{"formula": "O9Pb3SnTi2", "sg": "P-3m1", "xc": "DFT-PBE", "conventional cell volume [Å³]": 196.5, "number of formula units Z": 1, "volume per atom [Å³]": 13.10}
{"formula": "N4OZr4", "sg": "I4/m", "xc": "DFT-r2SCAN", "cell volume [Å³]": 231.3, "number of atoms in the cell": 18, "volume per atom [Å³]": 12.85}
{"formula": "Ti4Mo3", "sg": "I4/mmm", "xc": "PET-OMat-S (machine-learned potential)", "conventional cell volume [Å³]": 229.2, "number of formula units Z": 2}
{"formula": "AgScSr2Te4", "sg": "P2/m", "xc": "optB88-vdW", "volume of the conventional unit cell (Z = 1) [Å³]": 254.9}
{"formula": "AuNa", "sg": "Fm-3m", "xc": "SevenNet-0 (machine-learned potential)", "unit cell volume [Å³]": 246.0, "number of atoms in the cell": 8}
{"formula": "Pb3Te4Zn", "sg": "P-43m", "xc": "GFN1-xTB (tight binding)", "volume of the unit cell [Å³]": 321.0, "number of atoms in the cell": 8}
{"formula": "KNaO4S", "sg": "P3m1", "xc": "r2SCAN+rVV10", "unit cell volume [Å³]": 188.6, "number of formula units Z": 2}
{"formula": "AgGa2Zr", "sg": "P4/mmm", "xc": "vdW-DF3-opt1", "volume of the conventional unit cell [Å³]": 69.04, "number of atoms in the cell": 4}
{"formula": "PtCu2", "sg": "P-3m1", "xc": "EAM (force field)", "cell volume (Z = 1) [Å³]": 37.33, "volume per atom [Å³]": 12.44}
{"formula": "alpha-Sn", "xc": "DFT-PBE", "conventional cell volume (8 atoms) [Å³]": 297.5, "volume per atom [Å³]": 37.19}
{"formula": "NaLiAsPN4", "sg": "I-4", "xc": "DFT-PBEsol", "unit cell volume [Å³]": 174.8, "number of atoms in the cell": 16}
{"formula": "GaI4U", "sg": "C2/m", "xc": "r2SCAN+rVV10", "volume of the conventional unit cell [Å³]": 505.3, "number of atoms in the cell": 12}